DFT results

compound; symmetry; system; method; result
Ca₂Cu(PO₄)₂; No. 2; -; r2SCAN with spin–orbit coupling; "magnetic anisotropy energy (MAE) 0.0083 meV per magnetic atom; spin magnetisation 0.07 T"
Nb6InSb; Pm-3; (110) surface, ending in 2 Nb over 2 Nb and 2 Nb; r2SCAN; E_vac − EF 3.61 eV